Task: estimate the HSE06 hybrid DFT result for Sc₂GeTe₄ in I4̄m2, no. 119.
Answer: computed energy band gap 0.83 eV

Q: What does r2SCAN meta-GGA give for amorphous Al77P15La8 oxide (remark: a learned potential made the glass)?
A: The static dielectric constant is 9.071.

Task: estimate the r²SCAN+U+rVV10 result for LiCuO2 in P-1.
Answer: density ρ 4.30 g/cm3 and E_hull (compound itself excluded from the hull) 39 meV per atom

Q: What does r2SCAN meta-GGA give for Ni8Sn in I4/mmm?
A: The magnetic moment per atom is 0.47 Bohr magnetons per atom.

Task: estimate the r²SCAN+rVV10 result for P63mc BeO(10-10) on I4/mcm TlSe(211), fit 2.
Answer: separation work 0.584 J/m^2, shortest nearest-neighbour distance across the interface 2.47 Å and interface dipole 0.0552 eV

Task: estimate the r2SCAN meta-GGA result for Ta₃O₇F in Cmmm, no. 65.
Answer: ΔE_hull 0.0 meV per atom, cohesive energy (E_coh) 7.22 eV/atom, density ρ 8.44 g/cm3 and heat of formation with spin-orbit effects included -3.156 eV/atom

Q: What does r2SCAN meta-GGA give for Na₃CuO₂ in Ibam, no. 72?
A: The 3d orbital population per Cu atom (occupied states) is 9.6, the VBM-referenced center of mass of the occupied Cu 3d partial DOS is -1.72 eV, the 2p orbital population per O atom (occupied states) is 5.3 and the VBM-referenced center of mass of the occupied O 2p partial DOS is -2.84 eV.

Q: What does HSE06 hybrid DFT give for ordered HgSe₀.₆Te₀.₄ in C2/m, no. 12?
A: The computed energy band gap is 0.00 eV.

Q: What does r2SCAN meta-GGA give for Ba₂CaRhO₆ in Fm3̄m, no. 225?
A: The barium electric field gradient (Vzz) is 0.49 ×10²¹ V/m², the ηQ(Ba) is 0.00, the absolute value of eQV_zz/h at the barium nucleus is 2.80 MHz, the highest ν_NQR(Ba) is 1.40 MHz, the calcium electric field gradient (Vzz) is 0.00 ×10²¹ V/m² and the rhodium electric field gradient (Vzz) is -0.044 ×10²¹ V/m².

Q: What does r2SCAN meta-GGA give for NiCu in P4/nmm, no. 129?
A: The ε″ (interband, 0.5 eV) is 60, the ε″ (interband, 0.75 eV) is 45, the ε″ (interband, 1 eV) is 34, the ε″ (interband, 1.25 eV) is 30, the ε″ (interband, 1.5 eV) is 24 and the ε″ (interband, 2 eV) is 16.

Task: estimate the HSE06 with spin–orbit coupling result for electrons in the conduction band of Ba₂LaBiO₆ in C2/m, no. 12.
Answer: (PF/τ)_max (300 K) 5.8 ×10¹⁰ W/(m K² s), (PF/τ)_max (600 K) 19 ×10¹⁰ W/(m K² s) and (PF/τ)_max (900 K) 34 ×10¹⁰ W/(m K² s)

Q: What does r2SCAN meta-GGA give for CaMg₄Zn₂ in P4₂/mnm, no. 136?
A: The shear elastic modulus is 20.5 GPa, the E-modulus is 53.0 GPa, the ν is 0.29, the density ρ is 2.85 g/cm3, the bulk modulus (K) is 42.0 GPa and the universal anisotropy is 0.60.

Q: What does r2SCAN meta-GGA give for SmBi₂O₄I in P4/mmm, no. 123 (temperature: 600 K)?
A: The phonon thermal conductivity along the a axis is 3.6 W m-1 K-1, the LTC along the b-axis is 3.6 W m-1 K-1 and the κ_lat (c axis) is 0.65 W m-1 K-1.

Task: estimate the HSE06+D3(BJ) result for AuAsS2 in Cm (on the lattice of AuPS2).
Answer: computed energy band gap 0.45 eV

Task: estimate the HSE06 hybrid DFT result for the (100) face of CdSe (cadmium selenide) in P4₂/mnm, no. 136 (slab thickness = 11.1 Å).
Answer: surface IP 6.28 eV
When CdSe (P63mc) is measured, the surface ionisation energy is 6.65 eV.

Q: What does r2SCAN meta-GGA give for Lu₇Ni₂Te₂ in Imm2, no. 44?
A: The lightness (L*) is 71, the CIELAB a* is 3, the yellowness (b*) is 1 and the CIE 1976 a,b chroma is 3.